DFT results

KGd(SO4)2 [P-1]; r²SCAN; formation energy: -2.3 eV atom⁻¹
Ru3Al2Si3 [P-1], aluminum vacancy defect (Vac_Al), Wyckoff 2i, x = 0.42, y = 0.67, z = 0.06, growth conditions giving the defect its lowest formation energy; r²SCAN with HSE06 band edges; energy of defect formation with the Fermi level at the gap centre: 1.07 eV